| Compound | Space group | Functional | Result |
|---|---|---|---|
| SnAuScS$_{2}$Se | No. 63 | PET-MAD-S 1.6 (machine-learned potential) | volume of the conventional unit cell (Z = 4) 555.2 Å³; volume per atom 23.13 Å³ |
| SnLiF$_{3}$ | No. 148 | HSE06+D3 | volume of the conventional unit cell (hexagonal axes, Z = 6) 454.2 Å³; volume per atom 15.14 Å³ |